Simulation summary

| formula | space group | method | result |
|---|---|---|---|
| cubic CaSr3O4 | Pm-3m | diffusion Monte Carlo on cohesion (with LDA's fixed nodes) | E_coh (DMC) 5.20 eV atom⁻¹ |
| cubic ZnCo2Fe | Fm-3m | r²SCAN | mass density 8.71 g cm⁻³; cohesive energy per atom 3.95 eV atom⁻¹; DOS at EF 0.90 per eV per atom |